Computed values

Crystal	Symmetry	Theory	Result
TaMoRuPt	Pmmm	SevenNet-0 (machine-learned potential)	cell volume (4 atoms) 63.15 Å³
half-Heusler MgPdSb	-	PBEsol	unit cell volume 246.1 Å³; number of formula units Z 4; volume per atom 20.51 Å³
BaCuAl6	P4/mmm	PET-OMAD-S (machine-learned potential)	volume of the conventional unit cell 160.2 Å³; number of formula units Z 1
In4Ga3As7	R3m	SevenNet-l3i5+D3(BJ) (machine-learned potential)	unit cell volume (hexagonal axes, Z = 3) 1098 Å³; volume per atom 26.14 Å³
YSnGeSi6O	R-3m	r2SCAN	cell volume V (hexagonal axes) 1237 Å³; number of atoms in the cell 60
Ti6AgIn5	Cmmm	r2SCAN	volume of the unit cell 455.5 Å³; number of atoms in the cell 24; volume per atom 18.98 Å³
Ni3Sc12N12H2	Immm	r2SCAN	unit-cell volume 622.9 Å³; number of atoms in the cell 58
LiGdCu2F8	I422	r2SCAN	volume of the conventional unit cell 286.3 Å³; number of formula units Z 2
BaSr2TiS5	I4/mcm	r2SCAN+rVV10	unit-cell volume (Z = 4) 903.2 Å³
Na2PdO6	R-3	LAK	unit cell volume (hexagonal axes, 27 atoms) 304.9 Å³
ZnInAlTe4	I-4	optB88-vdW	cell volume 461.2 Å³; number of atoms in the cell 14
Li3TaO4	Pmma	PBEsol	volume of the unit cell 161.0 Å³; number of atoms in the cell 16; volume per atom 10.06 Å³
MoReSe4	P-6m2	PBE+D3(BJ)	unit cell volume 116.4 Å³; number of formula units Z 1
Al2SnN	P63/mmc	SG4	unit-cell volume 119.8 Å³; number of atoms in the cell 8
Ge2BiSbTe5	R3m	vdW-DF3-opt1	cell volume (hexagonal axes, Z = 3) 825.2 Å³
Pt4Au4MgAg7	R3m	MACE-MPA-0 (machine-learned potential)	unit-cell volume (hexagonal axes, Z = 3) 819.1 Å³; volume per atom 17.06 Å³